When Y3Si2 [P4/mbm, No. 127] is calculated with r²SCAN, the volume is 23.9 Å³/atom.